Task: estimate the PET-OMat-S (machine-learned potential) result for Cu2GeTe3 (copper germanium telluride) [Imm2] (-2.25% uniaxial strain parallel to [001]).
Answer: lowest zone-center optical phonon frequency (negative if imaginary) 43.66 1/cm

Q: What does DFT (PBEsol) give for AlB3As4 [R3m]?
A: The lowest zone-center optical phonon frequency (negative if imaginary) is 66.97 1/cm.

Q: What does DFT (PBEsol) give for Ba2CaWO6 [Fm-3m]?
A: The lowest zone-center optical phonon frequency (negative if imaginary) is -102.1 1/cm, the average electronic part of the relative permittivity is 4.587, the n∞ (orientational average) is 2.142 and the birefringence (ne − no) is 0.000.

Q: What does MACE-MPA-0 (machine-learned potential) give for L12 Fe3Pt (under biaxial strain of +1.2% in the (110) plane)?
A: The lowest zone-center optical phonon frequency (negative if imaginary) is 122.6 1/cm.